non-crystalline boron-carbon-hydrogen (42 at.% B, 48 at.% C and 10 at.% H, 1.727 g/cc) was studied in r²SCAN+rVV10 (remark: a learned potential made the glass), where its constant-volume specific heat (harmonic approximation, 500 K) equals 1.60 J/g·K and its constant-volume specific heat (harmonic approximation, 600 K) equals 1.77 J/g·K.

amorphous Te32Se24Ge22Sb22 was studied in r²SCAN+rVV10 (remark: a learned potential made the glass), where its constant-volume specific heat (harmonic approximation, 100 K) equals 0.190 J/g·K, its constant-volume specific heat (harmonic approximation, 150 K) equals 0.215 J/g·K, its constant-volume specific heat (harmonic approximation, 200 K) equals 0.226 J/g·K, its constant-volume specific heat (harmonic approximation, 250 K) equals 0.232 J/g·K, its constant-volume specific heat (harmonic approximation, 300 K) equals 0.235 J/g·K and its constant-volume specific heat (harmonic approximation, 400 K) equals 0.239 J/g·K.

non-crystalline Si0.37B0.34Y0.29O1.69 was studied in r²SCAN+rVV10 (remark: a learned potential made the glass), where its constant-volume specific heat (harmonic approximation, 100 K) equals 0.239 J/g·K, its constant-volume specific heat (harmonic approximation, 150 K) equals 0.363 J/g·K, its constant-volume specific heat (harmonic approximation, 200 K) equals 0.465 J/g·K, its constant-volume specific heat (harmonic approximation, 250 K) equals 0.548 J/g·K, its constant-volume specific heat (harmonic approximation, 300 K) equals 0.618 J/g·K and its constant-volume specific heat (harmonic approximation, 400 K) equals 0.722 J/g·K.

non-crystalline Si0.56Li0.29Y0.15O1.49 was studied in r²SCAN+rVV10 (remark: a learned potential made the glass), where its constant-volume specific heat (harmonic approximation, 100 K) equals 0.268 J/g·K, its constant-volume specific heat (harmonic approximation, 150 K) equals 0.423 J/g·K, its constant-volume specific heat (harmonic approximation, 200 K) equals 0.550 J/g·K, its constant-volume specific heat (harmonic approximation, 250 K) equals 0.651 J/g·K, its constant-volume specific heat (harmonic approximation, 300 K) equals 0.733 J/g·K and its constant-volume specific heat (harmonic approximation, 400 K) equals 0.851 J/g·K.

Within r²SCAN+rVV10, non-crystalline Al0.74Hf0.16Lu0.1O1.58 (remark: a learned potential made the glass) is found to have a constant-volume specific heat (harmonic approximation, 100 K) of 0.159 J/g·K, a constant-volume specific heat (harmonic approximation, 150 K) of 0.262 J/g·K, a constant-volume specific heat (harmonic approximation, 200 K) of 0.350 J/g·K, a constant-volume specific heat (harmonic approximation, 250 K) of 0.422 J/g·K, a constant-volume specific heat (harmonic approximation, 300 K) of 0.478 J/g·K and a constant-volume specific heat (harmonic approximation, 400 K) of 0.554 J/g·K.

Within r²SCAN+rVV10, non-crystalline S0.65Sb0.21Te0.14 (remark: a learned potential made the glass) is found to have a constant-volume specific heat (harmonic approximation, 500 K) of 0.376 J/g·K and a constant-volume specific heat (harmonic approximation, 600 K) of 0.380 J/g·K.

Within r²SCAN+rVV10, non-crystalline Hf0.59Al0.29Zr0.12O1.86 (remark: a learned potential made the glass) is found to have a constant-volume specific heat (harmonic approximation, 100 K) of 0.130 J/g·K, a constant-volume specific heat (harmonic approximation, 150 K) of 0.200 J/g·K, a constant-volume specific heat (harmonic approximation, 200 K) of 0.259 J/g·K, a constant-volume specific heat (harmonic approximation, 250 K) of 0.303 J/g·K, a constant-volume specific heat (harmonic approximation, 300 K) of 0.337 J/g·K and a constant-volume specific heat (harmonic approximation, 400 K) of 0.381 J/g·K.

Within r²SCAN+rVV10, amorphous Ge44Si22Se34 (remark: a learned potential made the glass) is found to have a constant-volume specific heat (harmonic approximation, 100 K) of 0.226 J/g·K, a constant-volume specific heat (harmonic approximation, 150 K) of 0.285 J/g·K, a constant-volume specific heat (harmonic approximation, 200 K) of 0.318 J/g·K, a constant-volume specific heat (harmonic approximation, 250 K) of 0.338 J/g·K, a constant-volume specific heat (harmonic approximation, 300 K) of 0.350 J/g·K and a constant-volume specific heat (harmonic approximation, 400 K) of 0.364 J/g·K.

Within r²SCAN, amorphous Co80B11Si9 (remark: a learned potential made the glass; some cells are partly ordered) is found to have a constant-volume specific heat (harmonic approximation, 100 K) of 0.232 J/g·K, a constant-volume specific heat (harmonic approximation, 150 K) of 0.325 J/g·K, a constant-volume specific heat (harmonic approximation, 200 K) of 0.379 J/g·K, a constant-volume specific heat (harmonic approximation, 250 K) of 0.411 J/g·K, a constant-volume specific heat (harmonic approximation, 300 K) of 0.432 J/g·K and a constant-volume specific heat (harmonic approximation, 400 K) of 0.456 J/g·K.

non-crystalline Al0.67Sc0.33Ox was studied in r²SCAN+rVV10 (remark: a learned potential made the glass), where its constant-volume specific heat (harmonic approximation, 100 K) equals 0.225 J/g·K, its constant-volume specific heat (harmonic approximation, 150 K) equals 0.393 J/g·K, its constant-volume specific heat (harmonic approximation, 200 K) equals 0.538 J/g·K, its constant-volume specific heat (harmonic approximation, 250 K) equals 0.653 J/g·K, its constant-volume specific heat (harmonic approximation, 300 K) equals 0.743 J/g·K and its constant-volume specific heat (harmonic approximation, 400 K) equals 0.862 J/g·K.

Within r²SCAN+rVV10, non-crystalline Se0.3As0.29Si0.22Ge0.19 (remark: a learned potential made the glass) is found to have a constant-volume specific heat (harmonic approximation, 100 K) of 0.225 J/g·K, a constant-volume specific heat (harmonic approximation, 150 K) of 0.283 J/g·K, a constant-volume specific heat (harmonic approximation, 200 K) of 0.317 J/g·K, a constant-volume specific heat (harmonic approximation, 250 K) of 0.336 J/g·K, a constant-volume specific heat (harmonic approximation, 300 K) of 0.348 J/g·K and a constant-volume specific heat (harmonic approximation, 400 K) of 0.362 J/g·K.

non-crystalline Te0.73As0.16Ge0.11 was studied in r²SCAN+rVV10 (remark: a learned potential made the glass), where its constant-volume specific heat (harmonic approximation, 500 K) equals 0.218 J/g·K and its constant-volume specific heat (harmonic approximation, 600 K) equals 0.219 J/g·K.

Within r²SCAN+rVV10, non-crystalline O-Hf-Ti (16.7 at.% Hf and 16.7 at.% Ti, balance O) (remark: a learned potential made the glass) is found to have a constant-volume specific heat (harmonic approximation, 500 K) of 0.455 J/g·K and a constant-volume specific heat (harmonic approximation, 600 K) of 0.472 J/g·K.

Within r²SCAN+rVV10, non-crystalline Hf0.44Zr0.4Y0.16O1.92 (remark: a learned potential made the glass) is found to have a constant-volume specific heat (harmonic approximation, 100 K) of 0.141 J/g·K, a constant-volume specific heat (harmonic approximation, 150 K) of 0.216 J/g·K, a constant-volume specific heat (harmonic approximation, 200 K) of 0.275 J/g·K, a constant-volume specific heat (harmonic approximation, 250 K) of 0.318 J/g·K, a constant-volume specific heat (harmonic approximation, 300 K) of 0.349 J/g·K and a constant-volume specific heat (harmonic approximation, 400 K) of 0.388 J/g·K.

Within r²SCAN+rVV10, non-crystalline Hf0.71Al0.29O1.86 (remark: a learned potential made the glass) is found to have a constant-volume specific heat (harmonic approximation, 100 K) of 0.123 J/g·K, a constant-volume specific heat (harmonic approximation, 150 K) of 0.188 J/g·K, a constant-volume specific heat (harmonic approximation, 200 K) of 0.242 J/g·K, a constant-volume specific heat (harmonic approximation, 250 K) of 0.284 J/g·K, a constant-volume specific heat (harmonic approximation, 300 K) of 0.315 J/g·K and a constant-volume specific heat (harmonic approximation, 400 K) of 0.356 J/g·K.

amorphous Mg45Fe36Zr19 was studied in r²SCAN (remark: a learned potential made the glass; the alloy has partly unmixed), where its constant-volume specific heat (harmonic approximation, 100 K) equals 0.312 J/g·K, its constant-volume specific heat (harmonic approximation, 150 K) equals 0.402 J/g·K, its constant-volume specific heat (harmonic approximation, 200 K) equals 0.445 J/g·K, its constant-volume specific heat (harmonic approximation, 250 K) equals 0.468 J/g·K, its constant-volume specific heat (harmonic approximation, 300 K) equals 0.482 J/g·K and its constant-volume specific heat (harmonic approximation, 400 K) equals 0.496 J/g·K.